| Compound | Space group | Theory | Result |
|---|---|---|---|
| BaLaIr | P3m1 | DFT (PBEsol) | cell volume V (Z = 1) 109.4 Å³ |
| La2AlCd | Cmmm | PET-MAD-S 1.6 (machine-learned potential) | volume of the unit cell 231.1 Å³; number of atoms in the cell 8; volume per atom 28.89 Å³ |
| FeGeO3(OH) | Pm | r2SCAN+U | volume of the unit cell 61.60 Å³; number of formula units Z 1; volume per atom 8.800 Å³ |
| wurtz-stannite Cu2HgSiS4 | - | HSE06+D3 | unit cell volume (Z = 2) 299.2 Å³ |
| Cs2TeI4 | I4/mmm | SCAN+rVV10 | unit cell volume (Z = 2) 716.2 Å³ |
| Au3Sn4 | C2/m | WC | conventional cell volume 333.6 Å³; number of atoms in the cell 14 |
| CaTi2O4-type iron(II) chromite | - | r2SCAN+U | unit cell volume 268.5 Å³; number of atoms in the cell 28 |
| TaV3C | C2/m | DFT (r2SCAN) | cell volume V 258.6 Å³; number of formula units Z 4; volume per atom 12.93 Å³ |
| SnWTe8 | P422 | DFT (PBE) | unit cell volume (10 atoms) 352.6 Å³ |
| NaSc2BiO6 | R3 | DFT (PBEsol) | volume of the unit cell (hexagonal axes) 380.5 Å³; number of atoms in the cell 30; volume per atom 12.68 Å³ |
| ZrSiC2 | P3m1 | PET-MAD-S 1.6 (machine-learned potential) | conventional cell volume 53.79 Å³; number of atoms in the cell 4 |
| La2ScTiO6 | I4/m | MACE-MPA-0 (machine-learned potential) | cell volume V 256.3 Å³; number of atoms in the cell 20 |
| BaSe3 | P-421m | DFT (PBEsol) | unit cell volume 215.4 Å³; number of formula units Z 2 |
| C14H16Cl2N2O6 | P-1 | r2SCAN+rVV10 | unit-cell volume 369.5 Å³; number of formula units Z 1; volume per atom 9.238 Å³ |
| Zr6CrSb2 | P-62m | r2SCAN+rVV10 | volume of the conventional unit cell 192.0 Å³; number of formula units Z 1 |
| FeNb3S6 | P6322 | DFT (r2SCAN) | unit cell volume (20 atoms) 357.2 Å³ |